First-principles data

monoclinic KAuBr2Cl2 (C2/c); r²SCAN+rVV10; stiffness matrix element C46 -4.4 GPa
monoclinic K3NaW2O8 (C2/c); r²SCAN+rVV10; G-modulus 19 GPa; Young's modulus of elasticity 49 GPa
trigonal NiInGaF6 (P312); r²SCAN+U; G-modulus 14.8 GPa; Young's modulus of elasticity 39.9 GPa; ν 0.35; ρ 4.19 g/cm³; bulk modulus B 40.3 GPa; universal anisotropy factor AU 1.1
TiAl/c-BN(110); r²SCAN with HSE06 band edges (remark: this method failed its lab check); Schottky barrier height for electrons 3.24 eV; Schottky barrier height for holes 2.54 eV
Mn2Mo2Cr3Ru (Pmmm), at 3 GPa; WC (remark: doubtful); magnetic moment per atom 0.40 μ_B/atom
monoclinic BePbS2 (C2/m); r²SCAN (remark: doubtful: it relaxed to a cell whose proportions differ from the given one's by over 8%); me* 0.43 mₑ
monoclinic CuPdBr4 (C2/m); r²SCAN+rVV10 shifted to the HSE06 gap; theoretical absorption onset energy minus bandgap 0.14 eV; photon energy at which the direct absorption coefficient reaches 10 μm⁻¹ 2.27 eV; direct contribution to the absorption coefficient at 589 nm 1.9 per μm; ideal solar cell efficiency for a 0.5 μm thick absorber with direct absorption only 19.9 %
monoclinic HgPdP2O7 (C2/c), holes in the valence band; r²SCAN + SOC (remark: The undoped crystal's own electrons and holes change the coefficient by 10 μV/K or more up to 10¹⁸ per cm³ at 900 K, and the second set's often at heavier doping and lower temperature too. Those values hang on the gap, and on giving electrons and holes the same relaxation time. r2SCAN usually makes a gap too narrow. HSE06 gives these bands a gap of 3.38 eV; The holes are so heavy that they may hop rather than move in bands, which the calculation assumes); highest power factor normalised by the relaxation time at 300 K 11 ×10¹⁰ W/(m K² s); highest power factor normalised by the relaxation time at 600 K 11 ×10¹⁰ W/(m K² s); highest power factor normalised by the relaxation time at 900 K 9.6 ×10¹⁰ W/(m K² s)
AgCuCr4Se8 (F-43m); r²SCAN; F_vib(50 K) 30 meV/atom; F_vib(100 K) 26 meV/atom; F_vib(200 K) 6 meV/atom; F_vib(298 K) -24 meV/atom; F_vib(600 K) -160 meV/atom; F_vib(1000 K) -400 meV/atom
NaScO2(0001) contacted by Os(0001); r²SCAN+rVV10 with HSE06 band edges (remark: this method failed a lab check: a barrier's change between two metals on one substrate); Schottky barrier height for electrons 4.99 eV; Schottky barrier height for holes 0.80 eV
tetragonal AlW2O6 (P42/mnm); SCAN; magnetic moment per atom 0.00 μ_B/atom
Sb2Te3 (C2/m), Al on Sb's site, site 4i at 0.24 0 0.68, in the growth that favours it most; r²SCAN+rVV10 with HSE06 band edges (remark: further charges may be stable); formation energy with the Fermi level at midgap 0.21 eV
monoclinic Ba4Rh2In3 (C2/m); r²SCAN; saturation magnetisation μ_0M_s 0.023 T; Fermi-level spin polarization 18 %
tetragonal YPt2Al2 (P4/nmm); r²SCAN; volume 18.2 A^3/atom
CoCu4 (C2/m); PET-OMat-S (machine-learned potential); volume 11.6 A^3/atom
GaAl2P3 (P3m1), +1% uniaxial strain along [0001]; LDA; volume 20.2 A^3/atom
trigonal Sr2Mg12Ga7 (P-3); r²SCAN; zz component of the Sr electric-field-gradient tensor in its principal axis system -2.52 ×10²¹ V/m²; EFG asymmetry (Sr) 0.00; size of the Sr NMR quadrupolar coupling CQ 18.6 MHz; frequency of the uppermost Sr NQR line 3.09 MHz
orthorhombic BaSrAl4S8 (C222), -1% biaxial strain in the (100) plane; SG4; theoretical smallest direct gap 3.784 eV
orthorhombic Ta2VSb (Ama2); r²SCAN; stiffness matrix element C44 139 GPa; stiffness matrix element C55 64.0 GPa; stiffness matrix element C66 66.8 GPa
cubic CaScMgIn (F-43m); r²SCAN; average atomic basin volume of calcium from Bader analysis 15.0 Å3; average atomic basin volume of scandium from Bader analysis 17.2 Å3; average atomic basin volume of magnesium from Bader analysis 22.5 Å3; average atomic basin volume of indium from Bader analysis 46.5 Å3
Sr6GaN5 (P63/mcm); r²SCAN; thermal pressure coefficient along the a axis at 300 K 2.3 MPa/K; b-axis thermal pressure coefficient at 300 K 2.3 MPa/K; temperature derivative of thermal pressure in the c direction at 300 K 2.4 MPa/K
tetragonal Ti2MnGa2 (P4/mbm); r²SCAN; theoretical band gap Eg 0.00 eV
orthorhombic CaZrO3 (Pnma), O vacancy, site 4c at 0.46 0.25 0.61; r²SCAN with HSE06 band edges (remark: further charges may be stable); ZPL position for hole capture by a center of charge +1 3.69 eV; avg. phonon energy (h⁺ capture at q = +1) 54 meV; emission peak energy for radiative hole capture in charge state +1 2.57 eV
orthorhombic ZrPt4Zn3 (Pmma); r²SCAN; spectral reflectance R(λ) at 450 nm 50 %; spectral reflectance R(λ) at 550 nm 52 %; spectral reflectance R(λ) at 633 nm 57 %; spectral reflectance R(λ) at 650 nm 58 %